Simulation summary

At the DFT-LDA level, CsCl-type AuSc shows a unit cell volume (2 atoms) of 36.56 Å³ and a volume per atom of 18.28 Å³. According to DFT (PBEsol), CSi₅ (P3m1) has a cell volume (Z = 1) of 99.20 Å³. According to r2SCAN meta-GGA, In₂Pd₃Zr (P4/mmm) has a cell volume (Z = 1) of 108.4 Å³. At the LAK level, SnNiPd₂ (Fm-3m) shows a unit-cell volume (Z = 4) of 256.1 Å³. At the r2SCAN meta-GGA level, In₃Ti₂ (Fdd2) shows a conventional cell volume of 802.2 Å³ and a number of formula units Z of 8. At the r2SCAN+rVV10 level, BaMg2Pt (Cmcm) shows a unit cell volume (Z = 4) of 422.1 Å³. At the HSE06 hybrid DFT level, Cd₅SSeTe₃ (R3m) shows a unit cell volume (hexagonal axes) of 958.3 Å³, a number of formula units Z of 3 and a volume per atom of 31.94 Å³. At the GAM level, WVTa₄ (Pmma) shows a cell volume of 205.5 Å³ and a number of atoms in the cell of 12. According to MACE-MPA-0+D3(BJ) (machine-learned potential), Ga₅InAs₆ (Pmm2) has a unit cell volume of 285.4 Å³ and a number of atoms in the cell of 12. According to DFT (PBEsol), TlAgO₂ (C2/m) has a unit cell volume of 129.1 Å³ and a number of atoms in the cell of 8. At the rev-vdW-DF2 level, BiSb₃Se₄Te₂ (Pm) shows a conventional cell volume of 302.4 Å³ and a number of atoms in the cell of 10. According to r2SCAN+rVV10, GdOI (R-3m) has a unit cell volume (hexagonal axes, Z = 6) of 433.8 Å³. At the HSE06 hybrid DFT level, ZnMg₃Te₄ (I-42m) shows a unit cell volume (16 atoms) of 521.9 Å³. According to DFT-LDA, In₂B₄As₃N₃ (P3m1) has a volume of the unit cell (12 atoms) of 142.5 Å³. At the DFT (PBEsol) level, SnTi₄PN₂ (P-6m2) shows a conventional cell volume (Z = 1) of 103.5 Å³ and a volume per atom of 12.94 Å³. At the PET-OMat-S (machine-learned potential) level, TiRu2AgAl2 (Cmmm) shows a volume of the unit cell of 175.5 Å³, a number of formula units Z of 2 and a volume per atom of 14.62 Å³.